First-principles data

With r2SCAN, we obtain for monoclinic Cu₈O₁₇Sr₈ (C2/m, #12) a formation energy of -1.87 eV per atom. With r2SCAN+rVV10, we obtain for monoclinic InOSr₃ (C2/m, #12) an electrons per atom (filled shells, In 5s) of 1.7, a band centre from the Fermi level (filled shells, In 5s) of -5.11 eV, an electrons per atom (filled shells, In 5p) of 3.1, a band centre from the Fermi level (filled shells, In 5p) of -1.05 eV, an electrons per atom (filled shells, O 2p) of 5.4 and a band centre from the Fermi level (filled shells, O 2p) of -3.70 eV. Calculations on Pm-3m LaZn(110) on R3m GeTe(11-20) with r2SCAN+rVV10 yield a shortest distance across of 2.47 Å and an interface dipole of -1.15 eV. With PBEsol, we obtain for tetragonal GeSi₂Sn (P-4m2, #115) ((3,3) superlattice) a volume of 24.0 Å³ per atom. Calculations on tetragonal AgAlGa₄Se₈ (P-42m, #111) with HSE06 yield a lowest optical phonon at the zone centre (negative if imaginary) of 42.02 cm⁻¹. Calculations on rhombohedral Br₆MnPbTl₂ (R-3, #148) with r2SCAN+U+rVV10 shifted to the HSE06 gap yield a refractive index at 589 nm (across c) of 2.26 and a refractive index at 589 nm (along c) of 2.17. Calculations on the (110) surface of Tl3BiCl6 (P42/m) (ending in half a plane of Tl over Cl) with r2SCAN+rVV10 yield a surface energy of 0.23 J/m². Calculations on trigonal AlF₆Fe (P-31c, #163) with r2SCAN+U yield a field gradient Vzz (Fe) of -1.95 ×10²¹ V/m², a field gradient's asymmetry (Fe) of 0.00, a field gradient Vzz (Al) of -0.166 ×10²¹ V/m², a field gradient's asymmetry (Al) of 0.00, a quadrupole coupling size (Al) of 0.590 MHz and a highest NQR line (Al) of 0.177 MHz.